DFT results

[r2SCAN] BaAu11Sn (C2/m): density of states at the Fermi energy including spin-orbit interaction = 0.26 per eV per atom
[r2SCAN] Pt8Al (I4/mmm): density of states at the Fermi energy including spin-orbit interaction = 0.96 per eV per atom, E_coh with spin-orbit coupling = 5.30 eV per atom
[r2SCAN] Hf4Au2CN (P-3m1): density of states at the Fermi energy including spin-orbit interaction = 0.53 per eV per atom
[r²SCAN+rVV10] Y8P3Te4Se (R-3m): density of states at the Fermi energy including spin-orbit interaction = 0.32 per eV per atom
[r2SCAN] Cs3Na2HgF9 (P-3m1): density of states at the Fermi energy including spin-orbit interaction = 0.59 per eV per atom
[r2SCAN] Sr2RhPtZn (Imm2): density of states at the Fermi energy including spin-orbit interaction = 0.36 per eV per atom
[r²SCAN+rVV10] RaCd2Sb2 (P-3m1): density of states at the Fermi energy including spin-orbit interaction = 0.005 per eV per atom
[r2SCAN] Cr4GaSnN2 (P-6m2): density of states at the Fermi energy including spin-orbit interaction = 0.23 per eV per atom